1. TaCa2Na3O6 (#70): r2SCAN meta-GGA conduction-band effective mass 1.20 m0
2. SrHfO3 (Pnma): r2SCAN, without spin-orbit coupling, over all directions conduction-band effective mass 0.73 m0
3. GaCu2BSe4 (#82): HLE16 conduction-band effective mass 0.20 m0
4. C8H6N3NaO2 (C2/c): r2SCAN+rVV10 conduction-band effective mass 5.20 m0
5. BiCoTi (#216): r2SCAN meta-GGA conduction-band effective mass 1.90 m0
6. Li2Sr4Cd3P6 (Cmcm): r2SCAN meta-GGA conduction-band effective mass 0.67 m0
7. NaScS2 (P-3m1): DFT-LDA conduction-band effective mass 0.92 m0
8. HfZnO3 (#148): DFT (PBEsol) conduction-band effective mass 0.39 m0